DFT results

formula, space group, system, method, remark, barrier to splitting gaseous H2 in r2SCAN [eV], energy of H2's fragments side by side in r2SCAN [eV], transition-state energy for splitting H2 in r2SCAN [eV]
Cu2HgSnTe2Se2, "C2, no. 5", (100) facet, r²SCAN, "on (100), next to Cu and Te", 1.76, 1.75, 1.76